rhombohedral InSiS3 (R-3) | HSE06+D3 | unit cell volume (hexagonal axes) 620.1 Å³ | number of formula units Z 6
Sr2LiAgIn4Sn2 (Amm2) | HSE | conventional cell volume (20 atoms) 541.2 Å³ | volume per atom 27.06 Å³
BaSrScNbO6 (F-43m) | HSE | unit cell volume (Z = 4) 540.8 Å³
trigonal In5AlP5Bi (P3m1) | PET-OMAD-S (machine-learned potential) | volume of the conventional unit cell 314.2 Å³ | number of atoms in the cell 12
rhombohedral Ni2KIO6 (R3) | PET-OMat-S (machine-learned potential) (remark: not the ground state) | cell volume V (hexagonal axes, 30 atoms) 377.0 Å³ | volume per atom 12.57 Å³
alpha-bismuth selenide | optB88-vdW | conventional cell volume (hexagonal axes) 442.8 Å³ | number of atoms in the cell 15
RaSr2Hg6As6 (P-31m) | r²SCAN | unit cell volume (15 atoms) 411.6 Å³
cubic Au3IrLu4 (Im-3m) | r²SCAN | volume of the conventional unit cell (Z = 2) 331.2 Å³ | volume per atom 20.70 Å³
Ba5Ta2Nb2O15 (P-3m1) | GGA-PBEsol | unit cell volume 338.0 Å³ | number of formula units Z 1
Y4SnSbS2 (P2/m) | r²SCAN | unit cell volume 204.8 Å³ | number of formula units Z 1
rhombohedral Al4CdAs4Te (R3m) | mBEEF | unit cell volume (hexagonal axes, Z = 3) 744.8 Å³
orthorhombic TiHfBN (Cmcm) | r²SCAN | cell volume V 177.4 Å³ | number of formula units Z 4
orthorhombic AlB7N8 (Imm2) | GFN1-xTB (tight binding) (remark: doubtful: it relaxed to a cell whose proportions differ from the given one's by over 8%) | unit-cell volume 345.7 Å³ | number of atoms in the cell 32 | volume per atom 10.80 Å³
orthorhombic CuPdCaSr (Amm2) | r²SCAN | conventional cell volume 204.8 Å³ | number of formula units Z 2 | volume per atom 25.60 Å³
orthorhombic Ga9Ir2La3 (Immm) | r²SCAN | unit cell volume 542.9 Å³ | number of atoms in the cell 28
rhombohedral GaMn3Li2O8 (R-3m) | r²SCAN | unit cell volume (hexagonal axes) 403.8 Å³ | number of atoms in the cell 42
rhombohedral Bi2AuGa (R3m) | HSE | conventional cell volume (hexagonal axes) 386.9 Å³ | number of atoms in the cell 12 | volume per atom 32.24 Å³
cubic PtFeTaTi (F-43m) | r²SCAN | unit cell volume 245.3 Å³ | number of formula units Z 4 | volume per atom 15.33 Å³
monoclinic NiTlS (P21/c) | r²SCAN+rVV10 | unit-cell volume 246.6 Å³ | number of formula units Z 4
PdSn2 (Pa-3) | r²SCAN | volume of the unit cell (Z = 4) 281.3 Å³
triclinic C4H12Cl6O4Ta2 (P-1) | rVV10 | volume of the conventional unit cell 372.8 Å³ | number of atoms in the cell 28
Ag2Cu4As2Se3S5 (Cm) | r²SCAN | unit cell volume 659.4 Å³ | number of atoms in the cell 32
orthorhombic chromium trioxide (Cmcm) | r²SCAN+rVV10 | volume of the conventional unit cell (16 atoms) 226.6 Å³ | volume per atom 14.16 Å³
monoclinic NiCrSi2 (P21) | r²SCAN | unit cell volume 91.60 Å³ | number of formula units Z 2 | volume per atom 11.45 Å³